Calculated properties

Task: estimate the HSE06 result for MoSbAs in C2/m.
Answer: unit cell volume (Z = 4) 229.1 Å³ and volume per atom 19.09 Å³

Task: estimate the LDA result for SnO in F4̄3m.
Answer: unit cell volume (8 atoms) 152.6 Å³